With r²SCAN, we obtain for Ni₁₅AlSn₄ (P4/mmm, no. 123) a states at the Fermi level per eV per atom of its element (Ni 3d) of 0.62, a states at the Fermi level per eV per atom of its element (Al 3p) of 0.094, a states at the Fermi level per eV per atom of its element (Sn 5s) of 0.041 and a states at the Fermi level per eV per atom of its element (Sn 5p) of 0.086.
With r²SCAN, we obtain for Sc₂FeSn₆ (Cmmm, no. 65) a states at the Fermi level per eV per atom of its element (Sc 3d) of 0.57, a states at the Fermi level per eV per atom of its element (Fe 3d) of 0.41, a states at the Fermi level per eV per atom of its element (Sn 5s) of 0.030 and a states at the Fermi level per eV per atom of its element (Sn 5p) of 0.22.
Calculations on CaMg5Au2 (Immm) with r²SCAN yield a states at the Fermi level per eV per atom of its element (Ca 3d) of 0.58 and a states at the Fermi level per eV per atom of its element (Au 5d) of 0.040.
Calculations on PdAuSe₄ (P2/m, no. 10) with r²SCAN yield a states at the Fermi level per eV per atom of its element (Pd 4d) of 0.64, a states at the Fermi level per eV per atom of its element (Au 5d) of 0.12 and a states at the Fermi level per eV per atom of its element (Se 4p) of 0.41.
With r²SCAN, we obtain for MgPd₁₅Cu₄ (P4/mmm, no. 123) a states at the Fermi level per eV per atom of its element (Pd 4d) of 1.22 and a states at the Fermi level per eV per atom of its element (Cu 3d) of 0.16.
Calculations on quaternary Heusler MnFeCoGa (F4̄3m, no. 216) with r²SCAN yield a states at the Fermi level per eV per atom of its element (Mn 3d) of 0.29, a states at the Fermi level per eV per atom of its element (Fe 3d) of 0.74, a states at the Fermi level per eV per atom of its element (Co 3d) of 0.48, a states at the Fermi level per eV per atom of its element (Ga 4s) of 0.008 and a states at the Fermi level per eV per atom of its element (Ga 4p) of 0.12.
Calculations on W₂Ga₅ (P4/mbm, no. 127) with r²SCAN yield a states at the Fermi level per eV per atom of its element (W 5d) of 0.90, a states at the Fermi level per eV per atom of its element (Ga 4s) of 0.022 and a states at the Fermi level per eV per atom of its element (Ga 4p) of 0.14.
With r²SCAN, we obtain for V₂GaSn₂ (Cmce, no. 64) a states at the Fermi level per eV per atom of its element (V 3d) of 0.57, a states at the Fermi level per eV per atom of its element (Ga 4s) of 0.019, a states at the Fermi level per eV per atom of its element (Ga 4p) of 0.047, a states at the Fermi level per eV per atom of its element (Sn 5s) of 0.019 and a states at the Fermi level per eV per atom of its element (Sn 5p) of 0.11.
Calculations on Hf₄Rh₅In (P4/mmm, no. 123) with r²SCAN yield a states at the Fermi level per eV per atom of its element (Hf 5d) of 0.65, a states at the Fermi level per eV per atom of its element (Rh 4d) of 0.51, a states at the Fermi level per eV per atom of its element (In 5s) of 0.10 and a states at the Fermi level per eV per atom of its element (In 5p) of 0.26.
Calculations on CuMnCr₄S₈ (F4̄3m, no. 216) with r²SCAN yield a states at the Fermi level per eV per atom of its element (Cu 3d) of 0.54, a states at the Fermi level per eV per atom of its element (Mn 3d) of 0.23, a states at the Fermi level per eV per atom of its element (Cr 3d) of 0.27 and a states at the Fermi level per eV per atom of its element (S 3p) of 0.34.
Calculations on CaIr₃Si₂ (P6/mmm, no. 191) with r²SCAN yield a states at the Fermi level per eV per atom of its element (Ca 3d) of 0.15, a states at the Fermi level per eV per atom of its element (Ir 5d) of 0.34 and a states at the Fermi level per eV per atom of its element (Si 3p) of 0.19.
Calculations on Mg₅Pt (Cmcm, no. 63) with r²SCAN yield a states at the Fermi level per eV per atom of its element (Pt 5d) of 0.12.